Computed values

WNb2 in I4/mmm, no. 139; DFT-r2SCAN; shear modulus 43.6 GPa; Young modulus 122 GPa; Poisson's ratio 0.40; mass density 11.9 g/cm^3; bulk modulus of elasticity 211 GPa; universal anisotropy index (5G_V/GR + KV/KR − 6) 1.3
Ba2SrLaSe4 in P2/m; r2SCAN+rVV10; shear modulus 28.9 GPa; Young modulus 72.7 GPa; Poisson's ratio 0.26; mass density 5.28 g/cm^3; bulk modulus of elasticity 50.1 GPa; universal anisotropy index (5G_V/GR + KV/KR − 6) 1.4
Co2MnHf in Fm-3m, no. 225; DFT-r2SCAN; shear modulus 82.2 GPa; Young modulus 212 GPa; Poisson's ratio 0.29; mass density 10.6 g/cm^3; bulk modulus of elasticity 167 GPa; universal anisotropy index (5G_V/GR + KV/KR − 6) 0.35
KAlMo2O8 in P-3m1; DFT-r2SCAN; shear modulus 31 GPa; Young modulus 75 GPa
NiPSe4 in C2/m; r2SCAN+rVV10; shear modulus 20.9 GPa; Young modulus 53.8 GPa; Poisson's ratio 0.29; mass density 5.56 g/cm^3; bulk modulus of elasticity 29.9 GPa; universal anisotropy index (5G_V/GR + KV/KR − 6) 9.4
sodium iron trifluoride in Cmcm, no. 63; r2SCAN+U; shear modulus 27.1 GPa; Young modulus 71.9 GPa; Poisson's ratio 0.32; mass density 3.85 g/cm^3; bulk modulus of elasticity 67.6 GPa; universal anisotropy index (5G_V/GR + KV/KR − 6) 0.75
TiTa3Ge2C2 in P3m1; DFT-r2SCAN; shear modulus 89.6 GPa; Young modulus 235 GPa; Poisson's ratio 0.31; mass density 11.3 g/cm^3; bulk modulus of elasticity 205 GPa; universal anisotropy index (5G_V/GR + KV/KR − 6) 1.6
beta-chromium phosphate; r2SCAN+U; shear modulus 89.0 GPa; Young modulus 219 GPa; Poisson's ratio 0.23; mass density 3.94 g/cm^3; bulk modulus of elasticity 125 GPa; universal anisotropy index (5G_V/GR + KV/KR − 6) 0.51
SnInNi3S2 in R-3m, no. 166; DFT-r2SCAN; shear modulus 42.7 GPa; Young modulus 110 GPa; Poisson's ratio 0.29; mass density 7.01 g/cm^3; bulk modulus of elasticity 86.1 GPa; universal anisotropy index (5G_V/GR + KV/KR − 6) 0.36
(C2H10N2)Br2 in C2/m, no. 12; r2SCAN+rVV10; shear modulus 8.5 GPa; Young modulus 22.3 GPa; Poisson's ratio 0.30; mass density 2.20 g/cm^3; bulk modulus of elasticity 18.6 GPa; universal anisotropy index (5G_V/GR + KV/KR − 6) 1.5
Cu2CrSe4 in P-42m; r2SCAN+rVV10; shear modulus 15.8 GPa; Young modulus 40.3 GPa; Poisson's ratio 0.27; mass density 5.27 g/cm^3; bulk modulus of elasticity 26.3 GPa; universal anisotropy index (5G_V/GR + KV/KR − 6) 2.5
BaV8O16 in P-1; r2SCAN+U; shear modulus 52.5 GPa; Young modulus 140 GPa; Poisson's ratio 0.34; mass density 4.57 g/cm^3; bulk modulus of elasticity 141 GPa; universal anisotropy index (5G_V/GR + KV/KR − 6) 2.6